First-principles data

IrLaGe3 (space group No. 107), element: La
functional: PBEsol, harmonic, at constant volume
constant-volume heat capacity at 298 K (PBEsol, harmonic approximation): 118.5 J/(mol K)

NaAgBi2S4 (space group R-3m)
functional: PBEsol, harmonic, at constant volume
constant-volume heat capacity at 298 K (PBEsol, harmonic approximation): 191.2 J/(mol K)

LaZn2Sn2 (space group I4/mmm)
functional: PBEsol, harmonic, at constant volume
constant-volume heat capacity at 298 K (PBEsol, harmonic approximation): 121.0 J/(mol K)

CuBi2CsS4 (space group No. 63), element: Cu
functional: PBEsol, harmonic, at constant volume
constant-volume heat capacity at 298 K (PBEsol, harmonic approximation): 190.4 J/(mol K)

DyOF (space group No. 166)
functional: PBEsol, harmonic, at constant volume
constant-volume heat capacity at 298 K (PBEsol, harmonic approximation): 62.4 J/(mol K)

CsYZnTe3 (space group Cmcm), element: Cs
functional: PBEsol, harmonic, at constant volume
constant-volume heat capacity at 298 K (PBEsol, harmonic approximation): 146.4 J/(mol K)

stannite CdCu2SiTe4, element: Cu
functional: PBEsol, harmonic, at constant volume
constant-volume heat capacity at 298 K (PBEsol, harmonic approximation): 189.6 J/(mol K)

BiLaRa2O6 (space group No. 148)
functional: PBEsol, harmonic, at constant volume
constant-volume heat capacity at 298 K (PBEsol, harmonic approximation): 217 J/(mol K)